Calculated properties

Calculations on Ba2ReO5(OH) (#8) with r2SCAN yield a computed least direct gap of 2.99 eV and a computed band gap with spin-orbit coupling of 2.86 eV.